r2SCAN+rVV10 run on glassy As19Ge20S24Se37 (remark: a learned potential made the glass) finished: ρ = 3.74 g cm⁻³
r2SCAN meta-GGA run on Al1 Co1 Ta1 (P-62m) finished: abs(CQ) for Al = 5.48 MHz, highest NQR transition frequency for Al = 1.64 MHz
r2SCAN+SOC run on antiperovskite Ba3SnO (Pm-3m), hole carriers (remark: The undoped crystal's own electrons and holes change the coefficient by 10 μV/K or more up to 10¹⁹ per cm³ at 300 K, up to 10²⁰ at 600 K and up to 10²⁰ at 900 K, and the second set's often at heavier doping and lower temperature too. Those values hang on the overlap, and on giving electrons and holes the same relaxation time. r2SCAN can close a real gap. HSE06 gives these bands a gap of 0.04 eV) finished: peak thermoelectric power factor per relaxation time at 300 K for a thermopower magnitude of 100 μV/K or more = 4.0 ×10¹⁰ W/(m K² s), peak thermoelectric power factor per relaxation time at 600 K for a thermopower magnitude of 100 μV/K or more = 12 ×10¹⁰ W/(m K² s)
HSE06 hybrid DFT run on Na2CrTi2Te6 (P-1) finished: calculated direct gap Eg^dir = 0.67 eV
GAM run on Ag1 Cr2 Cu1 Se8 Sn2 (Imm2) finished: E_f = -0.24 eV per atom
r2SCAN+rVV10 run on Bi1 In2 Sb1 Te4 (P2/m) finished: modulus of rigidity (G) = 24.9 GPa, Young's modulus E = 61.4 GPa, Poisson's ratio (μ) = 0.24, mass density = 6.93 g cm⁻³, hydrostatic bulk modulus = 38.3 GPa, AU = 3.4
r2SCAN meta-GGA run on B2 Ca1 Ni1 Ru1 (I-4m2) finished: electric field gradient (EFG) Vzz at boron nuclei = 1.23 ×10²¹ V/m², η of the EFG at B = 0.74, abs(CQ) for B = 1.21 MHz, highest NQR transition frequency for B = 0.658 MHz
DFT (PBEsol) run on Au4 In3 Sb1 Sn2 (P3m1) finished: compression modulus = 82 GPa
DFT-LDA run on Rb1 S2 Sc1 (P63/mmc) finished: frequency of the lowest Γ-point optical mode (negative values denote imaginary frequencies) = 63.09 cm⁻¹
r2SCAN meta-GGA run on Co7 Ge6 Ti4 (Im-3m) finished: average linear thermal expansivity at T = 300 K = 10.2 ppm/°C, mean αL (300–1000 K) = 10.8 ppm/°C, αL (full QHA, 300 K) = 10.7 ppm/°C, mean Gruneisen coefficient γ(300 K) = 1.75, rate of pressure rise with temperature at constant volume at 300 K = 5.2 MPa/K, zero-point lattice expansion ΔV/V = 0.50 % of volume
HSE06+SOC run on O8 Sn1 Zr3 (P-43m), n-type conduction finished: Seebeck coefficient (1e+18 cm⁻³ doping, 600 K) = -771 uV/K, Seebeck coefficient (1e+19 cm⁻³ doping, 600 K) = -573 uV/K, Seebeck coefficient (1e+20 cm⁻³ doping, 600 K) = -378 uV/K, Seebeck coefficient (1e+21 cm⁻³ doping, 600 K) = -201 uV/K
r2SCAN+SOC run on As2Se3 (P-3m1), electrons (remark: The undoped crystal's own electrons and holes change the coefficient by 10 μV/K or more up to 10¹⁸ per cm³ at 600 K and up to 10¹⁹ at 900 K, and the second set's often at heavier doping and lower temperature too. Those values hang on the gap, and on giving electrons and holes the same relaxation time. r2SCAN usually makes a gap too narrow. HSE06 gives these bands a gap of 0.83 eV) finished: peak thermoelectric power factor per relaxation time at 300 K for a thermopower magnitude of 100 μV/K or more = 11 ×10¹⁰ W/(m K² s), peak thermoelectric power factor per relaxation time at 600 K for a thermopower magnitude of 100 μV/K or more = 32 ×10¹⁰ W/(m K² s)
r2SCAN+U shifted to the HSE06 gap run on RaCoO2Br (Cmcm) finished: direct absorption onset at α = 1 μm⁻¹ = 3.70 eV, calculated optical absorption onset relative to Eg = 0.00 eV, direct absorption onset at α = 10 μm⁻¹ = 4.76 eV, α_direct at λ = 589 nm = 0.00 per μm, maximum theoretical PV efficiency for a 0.5-micrometer-thick absorber (direct absorption only) = 0.5 %
HSE06 on a learned potential's paths run on Al1 Ga3 P4 (P-43m), Al interstitial migration, ion charge: 3, path: the easiest finished: activation energy for migration = 1.26 eV
r2SCAN+U run on CdNi2F6 (P42/mnm) finished: E(VB) − E(VB−1) in the spin channel of the valence-band maximum = 0.02 eV
r2SCAN+rVV10 run on Bi2 Ga1 Sr1 (P4/nmm) finished: n(Ga 4s) per atom summed over filled states = 1.4, occupied Ga 4s band centre relative to EF = -5.83 eV, n(Ga 4p) per atom summed over filled states = 1.9, n(Bi 6s) per atom summed over filled states = 1.8, occupied Bi 6s band centre relative to EF = -10.87 eV, n(Bi 6p) per atom summed over filled states = 3.6
r2SCAN meta-GGA run on Al5 Ir6 Sc1 (Immm) finished: unscreened plasma energy of the conduction electrons = 3.41 eV, lowest bare plasma energy over all polarisations = 3.22 eV, energy of the lowest plasmon mode = 20.07 eV, opaque-surface solar absorptance α_sol = 50 %, visible light transmission (VLT) through a 10 nm film = 30 %, hyperbolic spectral bandwidth Δ(ħω) = 0.00 eV
r2SCAN meta-GGA run on Y2Co2Ru (C2/c) finished: average net Bader charge per Y atom = 1.55 e, average net Bader charge per Co atom = -0.87 e, average net Bader charge per Ru atom = -1.38 e
r2SCAN meta-GGA run on Ga1 N1 Ti3 (Cmcm) finished: closest Ti–N contact distance = 2.07 Å, closest Ti–Ga contact distance = 2.67 Å
r2SCAN meta-GGA run on K3 O7 Sc1 Si2 (P63/mmc) finished: maximum phonon frequency = 1091 cm⁻¹, highest zone-centre LO frequency = 1091 cm⁻¹, average phonon frequency = 393 cm⁻¹, θD (from mean phonon frequency) = 754 K, width of the largest phonon bandgap = 216 cm⁻¹, energy of zero-point lattice vibrations = 73.1 meV per atom
r2SCAN with HSE06 band edges run on huntite (CaMg3(CO3)4), Al on the Mg site, Δμ at the growth limit of lowest defect ΔHf finished: formation energy for EF in the middle of the band gap = 0.91 eV
r2SCAN meta-GGA run on Ba2 N3 V1 (Cmcm) finished: E above hull = 66 meV per atom, atomization energy per atom = 5.09 eV per atom, mass density = 5.34 g cm⁻³
r2SCAN meta-GGA run on Mn2 Na2 Se6 Si1 (C2/m) finished: magnetisation μ0M = 0.38 T, Fermi-level spin polarization = 100 %
HSE06 hybrid DFT run on Al1 Ca1 Cu2 (R-3m) finished: E_f = -0.26 eV per atom